[HSE06] Ba6Re2N6O in R-3, (0001)-plane biaxial strain: +0.8%: magnetic moment = 0.00 μB/atom
[r2SCAN] CsNi20N4 in Cmmm (remark: the magnetic order is undecided): magnetic moment = 0.28 μB/atom
[r2SCAN] AmClF2 in Cmcm: magnetic moment = 1.50 μB/atom
[r2SCAN+rVV10] LaCeCu2Bi2Sb2 in P4mm: magnetic moment = 0.00 μB/atom
[r2SCAN] Ba12SrCa3Ru8O36 in P-3m1: magnetic moment = 0.00 μB/atom
[r2SCAN] SrSe2O5 in P-1: magnetic moment = 0.00 μB/atom
[r2SCAN] Ca2Pd3O8 in R-3m: magnetic moment = 0.00 μB/atom
[r2SCAN] CrNiF6 in R-3, (0001)-plane biaxial strain: -1%: magnetic moment = 0.00 μB/atom
[r2SCAN] alpha-Li3N: magnetic moment = 0.00 μB/atom
[r2SCAN] Fe2TiSi in Fm-3m: magnetic moment = 0.00 μB/atom
[r2SCAN] CeRu2Si2 in I4/mmm: magnetic moment = 0.19 μB/atom
[rev-vdW-DF2] WMn3Te8 in R-3m: magnetic moment = 0.75 μB/atom